First-principles data

Formula, Symmetry, Theory, Result
PdCs2Se2, "P21/m, No. 11", HSE, calculated least direct gap 1.90 eV; calculated band gap with spin-orbit coupling 1.80 eV
Rb2Mg3Br8, C2/m, r2SCAN+rVV10, calculated least direct gap 4.60 eV